Calculated properties

According to r2SCAN, Ta5Rh (C2/m) has a rigidity modulus of 87.0 GPa, a modulus of elasticity in tension of 231 GPa, a Poisson coefficient of 0.33, a crystallographic density D_x of 16.2 g/cm3, a bulk modulus of 223 GPa and a universal anisotropy index A^U of 0.04.
At the r2SCAN+rVV10 level, CsSbO3 (No. 148) shows a rigidity modulus of 28 GPa and a modulus of elasticity in tension of 71 GPa.
At the r2SCAN level, LaYNiIr (Amm2) shows a rigidity modulus of 26.8 GPa, a modulus of elasticity in tension of 72.7 GPa, a Poisson coefficient of 0.35, a crystallographic density D_x of 9.01 g/cm3, a bulk modulus of 82.2 GPa and a universal anisotropy index A^U of 0.68.
At the r2SCAN level, K2PdS8O26 (P-1) shows a rigidity modulus of 6.5 GPa, a modulus of elasticity in tension of 16.9 GPa, a Poisson coefficient of 0.31, a crystallographic density D_x of 2.62 g/cm3, a bulk modulus of 13.4 GPa and a universal anisotropy index A^U of 2.9.
At the r2SCAN level, Y5Ca3Se8 (No. 166) shows a rigidity modulus of 43.5 GPa, a modulus of elasticity in tension of 108 GPa, a Poisson coefficient of 0.25, a crystallographic density D_x of 5.07 g/cm3, a bulk modulus of 70.9 GPa and a universal anisotropy index A^U of 1.2.
According to r2SCAN, Mg2IrIn (P63/mmc) has a rigidity modulus of 29.8 GPa, a modulus of elasticity in tension of 81.0 GPa, a Poisson coefficient of 0.36, a crystallographic density D_x of 7.70 g/cm3, a bulk modulus of 94.3 GPa and a universal anisotropy index A^U of 1.2.
At the r2SCAN level, HfNiAs (Pnma) shows a rigidity modulus of 74.3 GPa, a modulus of elasticity in tension of 196 GPa, a Poisson coefficient of 0.32, a crystallographic density D_x of 11.6 g/cm3, a bulk modulus of 179 GPa and a universal anisotropy index A^U of 0.21.
At the r2SCAN level, Fe3CoAs8 (P2/m) shows a rigidity modulus of 112 GPa and a modulus of elasticity in tension of 261 GPa.
According to r2SCAN, Ta4GeB (No. 124) has a rigidity modulus of 148 GPa, a modulus of elasticity in tension of 365 GPa, a Poisson coefficient of 0.24, a crystallographic density D_x of 14.8 g/cm3, a bulk modulus of 232 GPa and a universal anisotropy index A^U of 0.09.
According to r2SCAN+rVV10, CsGdCdTe3 (Cmcm) has a rigidity modulus of 14.0 GPa, a modulus of elasticity in tension of 34.5 GPa, a Poisson coefficient of 0.23, a crystallographic density D_x of 5.83 g/cm3, a bulk modulus of 20.2 GPa and a universal anisotropy index A^U of 1.0. Measurements on it find a density of 5.829 g/cm³ (orthorhombic, X-ray density).
At the r2SCAN+rVV10 level, LaCs2Sb4O12Cl (No. 148) shows a rigidity modulus of 25 GPa and a modulus of elasticity in tension of 62 GPa.
According to r2SCAN, AlCuAg2 (No. 99) has a rigidity modulus of 37.9 GPa, a modulus of elasticity in tension of 103 GPa, a Poisson coefficient of 0.35, a crystallographic density D_x of 8.40 g/cm3, a bulk modulus of 117 GPa and a universal anisotropy index A^U of 3.4.
At the r2SCAN level, Ru3NbSi2 (No. 123) shows a rigidity modulus of 101 GPa, a modulus of elasticity in tension of 269 GPa, a Poisson coefficient of 0.33, a crystallographic density D_x of 9.32 g/cm3, a bulk modulus of 269 GPa and a universal anisotropy index A^U of 0.27.
At the r2SCAN level, PdSrGe2Si (No. 107) shows a rigidity modulus of 35.8 GPa, a modulus of elasticity in tension of 94.2 GPa, a Poisson coefficient of 0.32, a crystallographic density D_x of 6.13 g/cm3, a bulk modulus of 85.2 GPa and a universal anisotropy index A^U of 0.28.
According to r2SCAN+rVV10, C4H12N6O3 (No. 2) has a rigidity modulus of 6.8 GPa, a modulus of elasticity in tension of 17.7 GPa, a Poisson coefficient of 0.30, a crystallographic density D_x of 1.50 g/cm3, a bulk modulus of 14.2 GPa and a universal anisotropy index A^U of 1.2.
At the r2SCAN level, InCuCoTi (No. 216) shows a rigidity modulus of 68.6 GPa, a modulus of elasticity in tension of 176 GPa, a Poisson coefficient of 0.29, a crystallographic density D_x of 8.11 g/cm3, a bulk modulus of 137 GPa and a universal anisotropy index A^U of 1.0.